Simulation summary

Calculations on AlKGeO4 (I-4) with r2SCAN meta-GGA yield a unit cell volume (Z = 2) of 223.3 Å³.

Calculations on ZrZn2Ge4O12 (P4/nbm) with r2SCAN meta-GGA yield a unit cell volume of 437.8 Å³ and a number of atoms in the cell of 38.

With r2SCAN+rVV10, we obtain for Sn2S3 (C2/m) a unit cell volume of 230.8 Å³ and a number of formula units Z of 2.

Calculations on YSrSb (I4/mmm) with PET-OMAD-S (machine-learned potential) yield a unit cell volume of 382.7 Å³ and a number of atoms in the cell of 12.

With PET-MAD-S 1.6+D3(BJ) (machine-learned potential), we obtain for PdSrBr6 (R-3m) (remark: doubtful: it relaxed to a cell whose proportions differ from the given one's by over 8%) a unit cell volume (hexagonal axes, Z = 3) of 739.6 Å³ and a volume per atom of 30.82 Å³.

With DFT (PBEsol), we obtain for Ga3NPSb (P3m1) a unit cell volume of 117.2 Å³ and a number of formula units Z of 1.

Calculations on VTaTiSi6 (P2) with AM05 yield a unit cell volume of 121.1 Å³ and a number of atoms in the cell of 9.

With r2SCAN meta-GGA, we obtain for AlNi2Ba (Pnma) a unit cell volume (Z = 4) of 318.9 Å³.

With vdW-DF3-opt1, we obtain for AlCo3ZrY (R3m) a unit cell volume (hexagonal axes, 18 atoms) of 264.3 Å³.

Calculations on Cr5Ge3 (I4/mcm) with MACE-MPA-0 (a learned potential that was trained on PBE), at its own relaxed structure and not DFT's yield a unit cell volume of 414.7 Å³, a number of formula units Z of 4 and a volume per atom of 12.96 Å³.

With HSE06 hybrid DFT, we obtain for hollandite titania a unit cell volume of 305.0 Å³ and a number of formula units Z of 8.

Calculations on Y4Ge2N (I4/mmm) with optB86b-vdW yield a unit cell volume (14 atoms) of 314.8 Å³ and a volume per atom of 22.49 Å³.

With DFT (PBEsol), we obtain for V3ZrC4 (Pmmm) a unit cell volume of 78.00 Å³, a number of atoms in the cell of 8 and a volume per atom of 9.750 Å³.

Calculations on NbHf2CN2 (I4mm) with PET-OMAD-S (machine-learned potential) yield a unit cell volume of 136.3 Å³, a number of atoms in the cell of 12 and a volume per atom of 11.35 Å³.

With r2SCAN meta-GGA, we obtain for Hf15CrO32 (P1) a unit cell volume of 532.8 Å³ and a number of formula units Z of 1.

Calculations on Al5Zn4Mg6Na5S20 (Cm) with r2SCAN meta-GGA yield a unit cell volume of 1602 Å³ and a number of formula units Z of 2.

Calculations on IrMnY (P1) with r2SCAN meta-GGA yield a unit cell volume of 217.2 Å³ and a number of formula units Z of 4.

Calculations on In4AlP2Sb3 (C2) with PET-MAD-S 1.6 (machine-learned potential) yield a unit cell volume of 592.3 Å³ and a number of formula units Z of 2.

With r2SCAN meta-GGA, we obtain for Pt8Na (P3m1) a unit cell volume of 549.7 Å³ and a number of atoms in the cell of 36.

With r2SCAN meta-GGA, we obtain for ScTl3F6 (Cc) a unit cell volume of 734.0 Å³ and a number of atoms in the cell of 40.

Calculations on Ca3SbCl3 (Pm-3m) with HSE06 hybrid DFT yield a unit cell volume (7 atoms) of 212.9 Å³.

With PET-MAD-S 1.6 (machine-learned potential), we obtain for Nb2TaSiGe (Pmc21) a unit cell volume (Z = 4) of 323.1 Å³.

With DFT (PBE), we obtain for Cu3VSe4 (P-43m) a unit cell volume (8 atoms) of 180.2 Å³ and a volume per atom of 22.53 Å³.

With DFT (PBE), we obtain for Li3NiCu2Al3 (P-62m) a unit cell volume of 123.7 Å³ and a number of formula units Z of 1.

With r2SCAN meta-GGA, we obtain for SrRu2Si (P21/m) a unit cell volume (80 atoms) of 1834 Å³.

With r2SCAN meta-GGA, we obtain for BeRbP (P63/mmc) a unit cell volume of 134.7 Å³ and a number of atoms in the cell of 6.

With revPBE, we obtain for Nb2Co4O9 (P-3c1) a unit cell volume of 334.2 Å³ and a number of formula units Z of 2.

With DFT (PBEsol), we obtain for Fe5SiAs (P4/mmm) a unit cell volume (7 atoms) of 83.16 Å³ and a volume per atom of 11.88 Å³.

Calculations on CoMn2 (I4/mmm) with r2SCAN meta-GGA yield a unit cell volume of 75.30 Å³ and a number of atoms in the cell of 6.

Calculations on alpha-aluminium with TM yield a unit cell volume of 62.99 Å³ and a number of atoms in the cell of 4.

Calculations on Zn3MoO6 (R3) with r2SCAN+D3(BJ)-ATM yield a unit cell volume (hexagonal axes, 30 atoms) of 320.4 Å³ and a volume per atom of 10.68 Å³.

With r2SCAN meta-GGA, we obtain for AlNi2LiO6 (C2/m) a unit cell volume (20 atoms) of 197.4 Å³ and a volume per atom of 9.870 Å³.